r2SCAN meta-GGA predicts that Fe₂Al₃Si (Fd3̄m) has a Bader volume averaged over Fe sites of 20.1 Å3, a Bader volume averaged over Al sites of 7.6 Å3 and a Bader volume averaged over Si sites of 14.2 Å3. r2SCAN meta-GGA predicts that Pb substituting for Zr in Y3Zr3TaN8 (R-3m) (1 in 12) has an average DOS within approximately ±0.4 eV of the Fermi level of 0.173 states/eV per atom. DFT (PBEsol) predicts that Fe6Ga2B (P-62m) has a Drude plasma energy ħω_p in the majority-spin channel of 3.5 eV, a Fermi-level DOS of majority-spin electrons of 0.25 per eV per atom, an EPC constant λ (majority spin) of 0.24, an electron–phonon transport coupling constant λtr for majority-spin carriers of 0.25, a Drude plasma energy ħω_p in the minority-spin channel of 1.8 eV and a minority-spin density of states at the Fermi level of 0.66 per eV per atom. r2SCAN+rVV10 predicts that Pt(111)/1L PtTe₂ has an unrelaxed separation energy per unit area of 1.757 J/m², an equilibrium interlayer distance deq of 2.40 Å, a contact work function of 5.901 eV and a vacuum level shift on adding the 2D layer of -1.163 eV. optB88-vdW predicts that La₂Pt₃In₃ (Amm2) has a heat of formation of -0.70 eV per atom. DFT-LDA gives BaRhCoSb₂ (I4̄m2) an average DOS within approximately ±0.2 eV of the Fermi level of 0.923 states/eV per atom, a near-EF spin polarization of -19.98 % and a maximum local spin moment of 1.001 μB. r2SCAN with HSE06 band edges gives LaRh₂/Si(110) (remark: this method failed its lab check) a Schottky barrier Φn of 0.36 eV and a Schottky barrier Φp of 0.76 eV. r2SCAN+rVV10 gives the R3̄m PtCoO₂(0001)/Pnma Ni₂Si(001) interface a work of separation of 5.71 J/m², a minimum interfacial distance of 2.28 Å and a Φ(film) − Φ(substrate) of 0.31 eV. HSE06 hybrid DFT gives F on S's site in Ba2BiInS5 (Cmc21) (site 4a at 0 0.5 0.91) a transition level ε(+/−) measured from the VBM of 1.90 eV and a transition level ε(+/−) measured down from the CBM of 0.37 eV. r2SCAN meta-GGA gives Co₅Si₃ (P6₃/mcm) a site magnetic moment (max.) of 1.06 μB, a magnetization of 0.63 T, an unsigned degree of spin polarisation at EF of 53 % and an energy by which FM order is favored over the best competing order of 31 meV per magnetic atom. r2SCAN meta-GGA predicts that Ca4NF5 (Immm) (at 600 K) has a lattice contribution to the thermal conductivity along a within one grain of size 100 nm of 3.1 W m⁻¹ K⁻¹, a lattice thermal conductivity κL of an individual 100 nm crystallite along the b axis of 1.9 W m⁻¹ K⁻¹ and an intragranular κ_lat along the c axis (grain size 100 nm) of 1.6 W m⁻¹ K⁻¹. r2SCAN meta-GGA predicts that Ti4NiInN2 (P-6m2) has a plasma energy ħω_p of 2.52 eV, a vF,rms of 2.34 ×10⁵ m/s, a resistivity–mean free path product (ρλ) of 19.7 ×10⁻¹⁶ Ω m², a ħω_p,min of 1.42 eV, a maximum plasma energy ħω_p of 2.92 eV and a best-axis ρλ of 14.7 ×10⁻¹⁶ Ω m².